Calculated properties

| Crystal | Space group | Case | Theory | Remark | Result |
|---|---|---|---|---|---|
| CsTlFe2Br8 | P-1 | - | r2SCAN+U+rVV10 | - | electron band mass 24.00 m0 |
| SrCr2PaO8 | I-4m2 | - | r2SCAN+U | - | net magnetization 0.070 T |
| MgTe2O5 | Pbcn | Te_Mg center | r2SCAN with HSE06 band edges | - | ZPL (h⁺ capture at q = -2) 1.78 eV; lattice reorganization energy λ (h⁺ capture, initial q = -2) 0.78 eV; ⟨ħω⟩ (h⁺ capture, initial q = -2) 47 meV; classical barrier for nonradiative hole capture in charge state -2 0.32 eV; free-to-bound emission peak (radiative hole capture, initial q = -2) 1.00 eV; free-to-bound emission linewidth at room temperature (hole capture in charge state -2) 0.53 eV |
| In5Sn | R32 | - | r2SCAN | - | imaginary dielectric function ε_2 (interband only) at 0.5 eV 199; imaginary dielectric function ε_2 (interband only) at 0.75 eV 116; imaginary dielectric function ε_2 (interband only) at 1 eV 66; imaginary dielectric function ε_2 (interband only) at 1.25 eV 44; imaginary dielectric function ε_2 (interband only) at 1.5 eV 30; imaginary dielectric function ε_2 (interband only) at 2 eV 13 |
| Al0.4375Ga0.5625N/Al0.6875Ga0.3125N on GaN(0001) | - | - | HSE06 + SOC | this method failed a lab check: barrier for holes | valence band lineup (first layer measured from the second layer) 0.125 eV |
| tetragonal CdSnP2(100) on top of orthorhombic FeP2(101) | - | - | r2SCAN+rVV10 with HSE06 band edges | - | valence band lineup (film measured from the substrate) 0.27 eV; conduction band lineup (film measured from the substrate) -0.14 eV |
| H3PO4 | P21/c | - | r2SCAN+rVV10 | - | elastic tensor component C11 30.0 GPa; elastic tensor component C12 9.2 GPa; elastic tensor component C13 14.5 GPa; elastic tensor component C22 69.1 GPa; elastic tensor component C23 9.0 GPa; elastic tensor component C33 32.3 GPa |
| C14 Laves phase ThMn2 | - | - | r2SCAN | - | shortest Mn–Mn distance 2.78 Å; minimum Th–Mn interatomic distance 3.26 Å |
| SrPd2InGa2 | P-3m1 | - | r2SCAN | - | absorption cross section per unit volume of a small sphere in water from 400 to 700 nm 27 μm²/μm³; absorption cross section per unit volume of a small sphere in water from 700 to 1350 nm 3.2 μm²/μm³ |
| LaCoGa | P21/c | - | r2SCAN | - | density of states at the Fermi level 0.62 per eV per atom |
| Ti2TaZn | P4/mmm | (110) surface plane, 4.5 Å thick film | AM05 | - | calculated band gap 0.0 eV |
| Ba3LaTe4 | Cmmm | - | r2SCAN+rVV10 | - | absorption cross section per unit volume of a small sphere in water from 400 to 700 nm 2.3 μm²/μm³; absorption cross section per unit volume of a small sphere in water from 700 to 1350 nm 8.4 μm²/μm³ |